formula  symmetry  system  functional  remark  result
Cu2InAlTe4  I-42m  Al on In's site, in the growth that favours it most  r2SCAN+rVV10 with HSE06 band edges  -  formation energy (charge 0, Fermi level at VBM) 0.07 eV
ZnCu2SiTe2S2  C2  point defect H_i, in the growth that favours it most  r2SCAN with HSE06 band edges  -  formation energy (charge +1, Fermi level at VBM) 1.16 eV; formation energy (charge -1, Fermi level at VBM) 2.42 eV
BeCdS2  Pna21  point defect V_S, site 4a at 0.11 0.15 0.59, in the growth that favours it most  r2SCAN with HSE06 band edges  further charges may be stable  formation energy (charge +2, Fermi level at VBM) -1.45 eV; formation energy (charge +1, Fermi level at VBM) 0.28 eV; formation energy (charge 0, Fermi level at VBM) 1.61 eV; formation energy (charge -1, Fermi level at VBM) 5.30 eV; formation energy (charge -2, Fermi level at VBM) 8.80 eV
Li4UO5  I4/m  Ce on Li's site, in the growth that favours it most  r2SCAN with HSE06 band edges  further charges may be stable  formation energy (charge +3, Fermi level at VBM) -4.59 eV; formation energy (charge +2, Fermi level at VBM) -2.59 eV
Pb2ZrTiO6 (PZT 50/50)  R3m  point defect Al_Zr, in the growth that favours it most  r2SCAN with HSE06 band edges  further charges may be stable  formation energy (charge +1, Fermi level at VBM) 1.20 eV; formation energy (charge -1, Fermi level at VBM) 1.87 eV
CdCu2GeSe2S2  Fmm2  point defect Sb_Ge, in the growth that favours it most  r2SCAN with HSE06 band edges  -  formation energy (charge +1, Fermi level at VBM) 0.58 eV; formation energy (charge 0, Fermi level at VBM) 1.40 eV; formation energy (charge -1, Fermi level at VBM) 2.58 eV
Na2PtH6  Fm-3m  interstitial Na, in equilibrium with the phases into which the crystal would decompose  r2SCAN with HSE06 band edges  -  formation energy (charge +1, Fermi level at VBM) -3.07 eV; formation energy (charge 0, Fermi level at VBM) 1.40 eV
ZrO2  P42/nmc  interstitial Ru, in the growth that favours it most  r2SCAN with HSE06 band edges  further charges may be stable  formation energy (charge +4, Fermi level at VBM) -6.31 eV; formation energy (charge +3, Fermi level at VBM) -4.62 eV; formation energy (charge +2, Fermi level at VBM) -2.35 eV; formation energy (charge +1, Fermi level at VBM) 2.00 eV
Al4GeO8  C2/m  point defect N_O, site 4i at 0.44 0 0.08, in the growth that favours it most  r2SCAN with HSE06 band edges  further charges may be stable  formation energy (charge 0, Fermi level at VBM) 2.84 eV; formation energy (charge -1, Fermi level at VBM) 5.75 eV
Ag2CaO4  I41/a  point defect La_Ca, in equilibrium with the phases into which the crystal would decompose  r2SCAN with HSE06 band edges  further charges may be stable  formation energy (charge +1, Fermi level at VBM) -2.13 eV
PtMgSr3O6  R-3c  point defect V_Mg, in the growth that favours it most  r2SCAN with HSE06 band edges  -  formation energy (charge +1, Fermi level at VBM) 2.04 eV; formation energy (charge 0, Fermi level at VBM) 1.79 eV; formation energy (charge -1, Fermi level at VBM) 2.84 eV; formation energy (charge -2, Fermi level at VBM) 4.41 eV
Zn2TiO4  P4322  F on O's site, site 8d at 0.02 0.26 0.25, in the growth that favours it most  r2SCAN with HSE06 band edges  further charges may be stable  formation energy (charge +1, Fermi level at VBM) -2.92 eV; formation energy (charge 0, Fermi level at VBM) 0.62 eV
calcium ferrite-type magnesium aluminate  -  point defect V_Mg, in the growth that favours it most  r2SCAN with HSE06 band edges  further charges may be stable  formation energy (charge +2, Fermi level at VBM) 1.17 eV; formation energy (charge 0, Fermi level at VBM) 2.87 eV; formation energy (charge -1, Fermi level at VBM) 3.74 eV; formation energy (charge -2, Fermi level at VBM) 5.53 eV
Sr2YSbO6  P21/c  Mn on Sb's site, in the growth that favours it most  r2SCAN with HSE06 band edges  -  formation energy (charge -2, Fermi level at VBM) 7.26 eV; formation energy (charge -3, Fermi level at VBM) 12.24 eV; formation energy (charge -4, Fermi level at VBM) 18.15 eV
BeAg2GeS4  I-4  point defect Li_Be, in the growth that favours it most  r2SCAN with HSE06 band edges  -  formation energy (charge 0, Fermi level at VBM) 1.18 eV; formation energy (charge -1, Fermi level at VBM) 1.38 eV
T2-Al2MgC2  -  point defect Al_i, in the growth that favours it most  r2SCAN with HSE06 band edges  further charges may be stable  formation energy (charge +3, Fermi level at VBM) 1.78 eV; formation energy (charge +2, Fermi level at VBM) 3.06 eV; formation energy (charge +1, Fermi level at VBM) 5.03 eV; formation energy (charge 0, Fermi level at VBM) 7.51 eV
rocksaline MoMgN2  -  point defect V_N, in the growth that favours it most  r2SCAN with HSE06 band edges  -  formation energy (charge +1, Fermi level at VBM) 1.27 eV; formation energy (charge 0, Fermi level at VBM) 1.53 eV; formation energy (charge -1, Fermi level at VBM) 2.19 eV; formation energy (charge -2, Fermi level at VBM) 3.73 eV; formation energy (charge -3, Fermi level at VBM) 5.60 eV
InTm2Na3Se6  C2/m  point defect Zr_Tm, in the growth that favours it most  r2SCAN+rVV10 with HSE06 band edges  further charges may be stable  formation energy (charge +1, Fermi level at VBM) -1.45 eV
PbNa2I4  Cmmm  point defect H_i, in the growth that favours it most  r2SCAN+rVV10 with HSE06 band edges  further charges may be stable  formation energy (charge +1, Fermi level at VBM) 0.65 eV; formation energy (charge -1, Fermi level at VBM) 3.93 eV
A-type lanthanum oxide  -  point defect Li_i, in the growth that favours it most  r2SCAN with HSE06 band edges  further charges may be stable  formation energy (charge +1, Fermi level at VBM) -2.73 eV
Ruddlesden–Popper Zr2Ba3O7  -  point defect Mn_Zr, in the growth that favours it most  r2SCAN with HSE06 band edges  further charges may be stable  formation energy (charge +1, Fermi level at VBM) -0.20 eV; formation energy (charge -1, Fermi level at VBM) 3.32 eV; formation energy (charge -2, Fermi level at VBM) 6.80 eV
Bi2CaO4  C2/c  point defect O_i, in the growth that favours it most  r2SCAN with HSE06 band edges  -  formation energy (charge +2, Fermi level at VBM) -1.03 eV; formation energy (charge 0, Fermi level at VBM) 1.60 eV; formation energy (charge -1, Fermi level at VBM) 3.36 eV; formation energy (charge -2, Fermi level at VBM) 5.20 eV
SrZnO2  Pnma  interstitial Zn, in the growth that favours it most  r2SCAN with HSE06 band edges  -  formation energy (charge +2, Fermi level at VBM) -2.02 eV; formation energy (charge 0, Fermi level at VBM) 3.91 eV; formation energy (charge -1, Fermi level at VBM) 7.80 eV; formation energy (charge -2, Fermi level at VBM) 11.76 eV
AlScTeO6  P-31c  point defect Mg_Al, in the growth that favours it most  r2SCAN with HSE06 band edges  further charges may be stable  formation energy (charge 0, Fermi level at VBM) 1.98 eV; formation energy (charge -1, Fermi level at VBM) 3.19 eV